Simulation summary

When N on S's site in Cu2ZnSiTe3S [Cm] (in the growth that favours it most) is calculated with r²SCAN with HSE06 band edges, the defect formation enthalpy with the Fermi energy at midgap is 2.46 eV.
When the (11-20) surface of MgBeZnTe3 [P3m1] (6.4 Å film) is calculated with r²SCAN+D3(BJ), the calculated minimum direct band gap is 2.310 eV.